First-principles data

PBEsol+DMFT predicts that TiNb₂N₃ in P6₃mc has an electronic heat capacity coefficient γ of 10.206 mJ/(mol K²).

PBEsol+DMFT gives Fe₂CoSn₃ in Cmmm an electronic heat capacity coefficient γ of 84.90 mJ/(mol K²).

DFT-r2SCAN gives Sr₂Y₂Si₂O in I4/mmm an energy above hull of 0.0 meV/atom, a cohesive energy of 4.86 eV/atom, a states at Fermi level of 0.09 per eV per atom, an unenhanced Sommerfeld coefficient of 1.40 mJ/(mol K²) and a density of 3.98 g/cm³.

DFT-r2SCAN predicts that La₃Cu₄P₄O₂ in I4/mmm has an isochoric heat capacity (50 K) of 90 J/(mol K), an isochoric heat capacity (100 K) of 182 J/(mol K), an isochoric heat capacity (200 K) of 265 J/(mol K), an isochoric heat capacity (298 K) of 294 J/(mol K), an isochoric heat capacity (600 K) of 316 J/(mol K) and an isochoric heat capacity (1000 K) of 321 J/(mol K).